DFT results

According to r2SCAN, Li₃B₇O₁₂ (space group P1̄) has a frequency of the strongest IR mode between 770 and 1250 cm⁻¹ of 909 cm-1, a strongest IR line intensity at 770–1250 cm⁻¹ normalized to the sum over the entire spectrum of 10 %, an IR intensity of the strongest mode between 770 and 1250 cm⁻¹ of 1897 km/mol per formula unit and an integrated infrared intensity per unit volume over the 770–1250 cm⁻¹ region of 44.06 km/mol per Å³.
At the r2SCAN level, α-spodumene (AlLiSi₂O₆) (remark: with a line 88% as strong at 870 cm⁻¹) shows a frequency of the strongest IR mode between 770 and 1250 cm⁻¹ of 1023 cm-1.